First-principles data

compound	symmetry	case	method	result
AgAlO2	P63/mmc	-	WC	electron effective mass m* 0.49 m_0
BaFeNiAs2	No. 119	-	r²SCAN	magnetization M 0.00 μ_B/atom
TaVO5	P21/c	-	r2SCAN shifted to the HSE06 gap	refractive index at 4° from [001] at a wavelength of 589 nm 2.12; refractive index at 589 nm nearly parallel to a* 2.12; refractive index n along [010] at λ = 589 nm 2.14
Y2GeI2	No. 166	-	r2SCAN+rVV10	electron effective mass m* 0.39 m_0
Sc6InGa5	No. 71	-	r²SCAN	reflectance (λ = 450 nm) 57 %; reflectance (λ = 550 nm) 58 %; reflectance (λ = 633 nm) 59 %; reflectance (λ = 650 nm) 59 %
Gd3ZnO	No. 221	-	r²SCAN	heat of formation -1.31 eV/atom
CdZnTe2	I-42d	Te on Cd's site, in the growth that favours it most	r2SCAN+rVV10 with HSE06 band edges	energy of formation for net charge +2 with the electron chemical potential at the VBM 0.97 eV; energy of formation for net charge +1 with the electron chemical potential at the VBM 1.05 eV; energy of formation for net charge 0 with the electron chemical potential at the VBM 1.51 eV; energy of formation for net charge -1 with the electron chemical potential at the VBM 2.86 eV; energy of formation for net charge -2 with the electron chemical potential at the VBM 4.34 eV
Pt7CdSb2	No. 139	-	r²SCAN	bulk modulus 183 GPa
NaBaBi	No. 189	300 K	r2SCAN+rVV10	intragranular κ_lat along the a axis (grain size 100 nm) 1.3 W/(m K); b-axis lattice thermal conductivity of a single 100 nm grain 1.3 W/(m K); intragrain lattice thermal conductivity along c for a grain size of 100 nm 1.8 W/(m K)
Sb5Se5S2	C2/m	-	r2SCAN+rVV10	EFG Vzz (S) 7.76 ×10²¹ V/m²; S-site field-gradient asymmetry parameter 0.34; magnitude of the S quadrupole coupling constant 13.0 MHz; highest-frequency S NQR line 6.63 MHz
FeIr3Al2	No. 123	-	r²SCAN	density of states at the Fermi energy 0.22 per eV per atom
BaF	No. 166	-	r²SCAN	EFG Vzz (F) -0.65 ×10²¹ V/m²; F-site field-gradient asymmetry parameter 0.00